monoclinic ordered Zr$_{0.5}$Ti$_{0.5}$Se$_{0.5}$S$_{2.5}$ in Pm by PET-OMAD-S+D3(BJ) (machine-learned potential) -> cell volume V 147.0 Å³, number of atoms in the cell 8
tetragonal CuW$_{5}$ in P4/mmm by SevenNet-l3i5 (machine-learned potential) -> volume of the conventional unit cell 93.72 Å³, number of atoms in the cell 6, volume per atom 15.62 Å³